Calculated properties

We ran LDA on Fe2 Ga1 Y2 (#71) (remark: another spin order may be lower) and found that its net moment is 1.96 μB per formula unit.
When Mn3 Mo1 O6 (#148) is calculated with r²SCAN, the net moment is 0.00 μB per formula unit.